1. monoclinic HfZrCl$_8$ [#3]: LDA unit cell volume 244.5 Å³, number of formula units Z 1
2. trigonal Na$_5$Nb$_8$O$_{16}$ [#164]: r2SCAN unit cell volume (Z = 1) 357.0 Å³
3. Cu2MgO4 [Imma]: r²SCAN+U volume of the unit cell 278.6 Å³, number of formula units Z 4
4. Zn12SeSTe10 [P1, triclinic]: PBEsol volume of the unit cell 639.3 Å³, number of formula units Z 1, volume per atom 26.64 Å³